DFT results

Task: estimate the PBEsol+DMFT result for orthorhombic Al₄RuTi (Amm2, orthorhombic).
Answer: γ 6.852 mJ/(mol K²)